At the HSE level, tetragonal intermetallic Lu<sub>3</sub>RhNi<sub>2</sub> (P4/mmm, tetragonal) (remark: doubtful: a missing or small moment may come from starting with too little spin, or none) shows a volume of the unit cell of 109.5 Å³ and a number of formula units Z of 1.
At the r²SCAN level, hexagonal intermetallic Pt<sub>3</sub>Rh (P-6m2, hexagonal) shows a volume of the unit cell of 59.82 Å³ and a number of formula units Z of 1.
According to PET-OMAD-S (machine-learned potential), cubic intermetallic Au<sub>3</sub>Mg (Pm-3m, cubic) has a volume of the unit cell of 67.16 Å³, a number of formula units Z of 1 and a volume per atom of 16.79 Å³.
At the GGA-PBEsol level, cubic intermetallic Mn<sub>3</sub>W (Fm-3m, cubic) shows a volume of the unit cell (Z = 4) of 192.9 Å³.
According to r²SCAN, alpha-AlF3 (R-3c) has a volume of the unit cell (hexagonal axes) of 257.5 Å³ and a number of formula units Z of 6.
According to optB86b-vdW, orthorhombic K<sub>2</sub>InBrCl<sub>2</sub> (Immm, orthorhombic) has a volume of the unit cell (Z = 2) of 390.7 Å³.
At the r²SCAN level, Cs5AgBr4 (I4/mmm) shows a volume of the unit cell of 997.8 Å³ and a number of atoms in the cell of 20.
According to PET-MAD-S 1.6 (machine-learned potential), Ti2SiGe (C2/m) has a volume of the unit cell of 121.8 Å³ and a number of formula units Z of 2.
At the r²SCAN level, InAlPAs (Pmn21) shows a volume of the unit cell of 193.5 Å³, a number of formula units Z of 2 and a volume per atom of 24.18 Å³.
At the PET-OMat-S (machine-learned potential) level, hexagonal ZrWN<sub>2</sub> (zirconium tungsten nitride) (P-6m2, hexagonal) shows a volume of the unit cell (Z = 1) of 51.40 Å³.
At the TPSS level, B1 HfN shows a volume of the unit cell (8 atoms) of 92.75 Å³.
At the r²SCAN level, tetragonal NiSi (nickel silicide) (P4/nmm, tetragonal) shows a volume of the unit cell (4 atoms) of 45.43 Å³.